Computed values

* Cs2I2Na2O in #139: MACE-MPA-0 (machine-learned potential) cell volume per atom 35.7 Å³/atom
* Ge4MoTi in #22: r2SCAN cell volume per atom 15.5 Å³/atom
* V3Ru3Rh2 in Pmmm: r2SCAN cell volume per atom 13.5 Å³/atom
* NbIr7 in Fm-3m: GFN1-xTB (tight binding) cell volume per atom 15.0 Å³/atom
* Zn3STe2 in Imm2: r2SCAN cell volume per atom 25.3 Å³/atom
* Ca2O5U in #14: r2SCAN cell volume per atom 14.6 Å³/atom
* ordered Hf0.5Zr0.25Ti0.25N in #65: r2SCAN cell volume per atom 11.2 Å³/atom
* Cs2O6OsRb3 in #12: r2SCAN cell volume per atom 20.5 Å³/atom
* AuBiGe in #156: HSE06 cell volume per atom 23.7 Å³/atom
* CCaFSc in #88: r2SCAN cell volume per atom 15.0 Å³/atom
* STaTi in #59: r2SCAN cell volume per atom 16.0 Å³/atom
* ordered Hf2Zr0.5Ti0.5N2O3 in #8, at 2 GPa: PET-MAD-S 1.6 (machine-learned potential) cell volume per atom 13.5 Å³/atom